DFT-r2SCAN gives ScLaS2 (space group R-3m, No. 166) an E above hull of 43 meV/atom, an E_coh per atom of 5.70 eV atom⁻¹, a N(E_F) of 0.46 per eV per atom, a bare Sommerfeld coefficient of 4.36 mJ/(mol K²) and a crystal density of 4.83 g/cm3.

DFT-r2SCAN predicts that AlAu2Ca (space group Pnma, No. 62) has an E above hull of 7 meV/atom, an E_coh per atom of 3.87 eV atom⁻¹, a N(E_F) of 0.32 per eV per atom, a bare Sommerfeld coefficient of 3.00 mJ/(mol K²), a crystal density of 9.36 g/cm3 and a heat of formation with spin-orbit effects included of -0.758 eV atom⁻¹.

DFT-r2SCAN predicts that MgRuSi (space group P4/nmm) has an E above hull of 11 meV/atom, an E_coh per atom of 4.73 eV atom⁻¹, a N(E_F) of 0.39 per eV per atom, a bare Sommerfeld coefficient of 2.76 mJ/(mol K²) and a crystal density of 5.10 g/cm3.

DFT-r2SCAN predicts that NbHf3C4 (space group R-3m, No. 166) has an E above hull of 5 meV/atom, an E_coh per atom of 7.98 eV atom⁻¹, a N(E_F) of 0.23 per eV per atom, a bare Sommerfeld coefficient of 4.32 mJ/(mol K²), a crystal density of 11.56 g/cm3 and a heat of formation with spin-orbit effects included of -0.986 eV atom⁻¹.

DFT-r2SCAN predicts that AgPtBa6 (space group P-31c, No. 163) has an E above hull of 14 meV/atom, an E_coh per atom of 2.94 eV atom⁻¹, a N(E_F) of 0.68 per eV per atom, a bare Sommerfeld coefficient of 12.80 mJ/(mol K²), a crystal density of 4.40 g/cm3 and a heat of formation with spin-orbit effects included of -0.327 eV atom⁻¹.

DFT-r2SCAN gives AuPd4W (space group Pmmm, No. 47) an E above hull of 20 meV/atom, an E_coh per atom of 4.71 eV atom⁻¹, a N(E_F) of 0.53 per eV per atom, a bare Sommerfeld coefficient of 7.56 mJ/(mol K²), a crystal density of 14.59 g/cm3 and a heat of formation with spin-orbit effects included of -0.080 eV atom⁻¹.

PBEsol+DMFT predicts that In2AuNi5 (space group I4/mmm, No. 139) has a Sommerfeld coefficient γ of 32.016 mJ/(mol K²).

r2SCAN+rVV10 predicts that CuSrBa (space group Pm, No. 6) has an E above hull of 63 meV/atom, an E_coh per atom of 2.74 eV atom⁻¹, a N(E_F) of 0.59 per eV per atom, a bare Sommerfeld coefficient of 4.14 mJ/(mol K²) and a crystal density of 3.71 g/cm3.